At the r²SCAN level, Ta₅Mo (#12) shows an energy above hull of 16 meV/atom, a cohesive energy of 7.64 eV/atom, a states at Fermi level of 1.05 per eV per atom, an unenhanced Sommerfeld coefficient of 14.88 mJ/(mol K²), a density of 15.74 g/cm³ and a formation energy with spin-orbit coupling of -0.074 eV/atom. According to r²SCAN, AgAlO2 (I-42d) has a lowest optical phonon at the zone centre (negative if imaginary) of 59.81 cm⁻¹, a mean linear thermal expansion coefficient at 300 K of 6.768 10⁻⁶/K, a mean Grüneisen parameter at 300 K of 1.055, a heat capacity at constant pressure at 300 K of 74.68 J/(mol K) and an entropy at 298.15 K of 94.52 J/(mol K).